InAl3AsSb3 (P3m1, no. 156) was studied in PET-MAD-S 1.6 (machine-learned potential), where its volume of the unit cell equals 232.6 Å³ and its number of formula units Z equals 1.

Within LDA, fcc palladium is found to have a volume of the unit cell of 56.63 Å³, a number of atoms in the cell of 4 and a volume per atom of 14.16 Å³.